DFT results

r²SCAN gives monoclinic silver antimony sulfide in C2/c an rms displacement u_rms of Ag along [100] at T = 298 K of 0.162 Å, an rms displacement of Ag along the b axis at 298 K of 0.219 Å, a u_rms,∥c(Ag, 298 K) of 0.191 Å, an rms displacement u_rms of Sb along [100] at T = 298 K of 0.145 Å, an rms displacement of Sb along the b axis at 298 K of 0.138 Å and a u_rms,∥c(Sb, 298 K) of 0.124 Å.

r²SCAN gives La2P4O13 in C2/c an rms displacement u_rms of O along [100] at T = 298 K of 0.110 Å, an rms displacement of O along the b axis at 298 K of 0.109 Å and a u_rms,∥c(O, 298 K) of 0.108 Å.

r²SCAN+rVV10 gives Ba3NbP3O in Pnma an rms displacement u_rms of P along [100] at T = 298 K of 0.114 Å, an rms displacement of P along the b axis at 298 K of 0.113 Å, a u_rms,∥c(P, 298 K) of 0.112 Å, an rms displacement u_rms of O along [100] at T = 298 K of 0.092 Å, an rms displacement of O along the b axis at 298 K of 0.107 Å and a u_rms,∥c(O, 298 K) of 0.109 Å.

r²SCAN+U gives MgNiFe4O8 in C2/m an rms displacement u_rms of Mg along [100] at T = 298 K of 0.074 Å, an rms displacement of Mg along the b axis at 298 K of 0.071 Å, a u_rms,∥c(Mg, 298 K) of 0.068 Å, an rms displacement u_rms of Ni along [100] at T = 298 K of 0.060 Å, an rms displacement of Ni along the b axis at 298 K of 0.065 Å and a u_rms,∥c(Ni, 298 K) of 0.062 Å.

r²SCAN predicts that CaBiGaB2O7 in Cmm2 has an rms displacement u_rms of Ga along [100] at T = 298 K of 0.063 Å, an rms displacement of Ga along the b axis at 298 K of 0.060 Å, a u_rms,∥c(Ga, 298 K) of 0.066 Å, an rms displacement u_rms of B along [100] at T = 298 K of 0.071 Å, an rms displacement of B along the b axis at 298 K of 0.070 Å and a u_rms,∥c(B, 298 K) of 0.065 Å.

r²SCAN+U predicts that Mn2FeCr3O8 in R-3m has a u_rms,∥c(Mn, 298 K) of 0.074 Å, a u_rms of Mn perpendicular to c at 298 K of 0.072 Å, a u_rms,∥c(Fe, 298 K) of 0.060 Å, a u_rms of Fe perpendicular to c at 298 K of 0.071 Å, a u_rms,∥c(Cr, 298 K) of 0.061 Å and a u_rms of Cr perpendicular to c at 298 K of 0.059 Å.

r²SCAN gives V3GeC in Cmcm an rms displacement u_rms of V along [100] at T = 298 K of 0.057 Å, an rms displacement of V along the b axis at 298 K of 0.071 Å, a u_rms,∥c(V, 298 K) of 0.061 Å, an rms displacement u_rms of Ge along [100] at T = 298 K of 0.064 Å, an rms displacement of Ge along the b axis at 298 K of 0.063 Å and a u_rms,∥c(Ge, 298 K) of 0.060 Å.

r²SCAN predicts that orthorhombic silver thiogallate has an rms displacement u_rms of Ag along [100] at T = 298 K of 0.174 Å, an rms displacement of Ag along the b axis at 298 K of 0.166 Å, a u_rms,∥c(Ag, 298 K) of 0.154 Å, an rms displacement u_rms of Ga along [100] at T = 298 K of 0.105 Å, an rms displacement of Ga along the b axis at 298 K of 0.104 Å and a u_rms,∥c(Ga, 298 K) of 0.103 Å.